Simulation summary

Compound	Space group	Theory	Width of hyperbolic range [eV]	Mean interband ε2 from 800 to 2500 nm
Ag1 La1 Sc2	P4/mmm, no. 123	r²SCAN	0.00	36
Ga2 In1 Sr2	P4/mbm, no. 127	r²SCAN	0.19	25
Al2 Ni1 Pt3 Y2	P3m1, no. 156	r²SCAN	0.00	37
Cr2 Mn1 Mo1 O8	Cmmm, no. 65	r2SCAN+U	0.00	2.7
In1 Pd3 Sn2	P2_1/m, no. 11	r²SCAN	0.00	32
Ca1 La2 Ni1	Cmcm, no. 63	r²SCAN	0.00	33
Ca3LaGa4	P4/mmm	r²SCAN	0.00	23
Ba3Pt4Sb4	Immm	r2SCAN+rVV10	0.00	25
Au2 Ba1 La1	P4/mmm, no. 123	r²SCAN	0.00	22
ordered Mg2Ga0.5Al0.5	Amm2, no. 38	r²SCAN	0.00	61
Au2 In2 La1	P4/nmm, no. 129	r²SCAN	0.00	28
Al4 Rh5 Ta1	P4/mmm, no. 123	r²SCAN	0.00	27
Ga2 Hf1 Ir1	Cmcm, no. 63	r²SCAN	0.00	24
Al7 La2 Rh1	P-4m2, no. 115	r²SCAN	0.00	43
BaSr2LaPt	P4/mmm	r²SCAN	0.00	24
Ca1 Ge2 N2 Sr2	P2_1/m, no. 11	r²SCAN	0.97	1.2
Y6PtP2S3	C2/m	r²SCAN	0.00	23
Ag1 Sn1 Zn1	C2/m, no. 12	r²SCAN	0.00	47
As1 Ba1 Pd1	P-6m2, no. 187	r2SCAN+rVV10	0.51	9.3
Ca3 Mg1 S8 Y3	R-3m, no. 166	r²SCAN	0.00	0.10
YRuRhGa2	I-4m2	r²SCAN	0.00	47
As3 Ge1 Ir4 Sr2	P-4m2, no. 115	r²SCAN	0.00	37
Ni6 Pt1 V2	C2/m, no. 12	r²SCAN	0.00	56
Ba2PtZn7	P-4m2	r²SCAN	0.00	44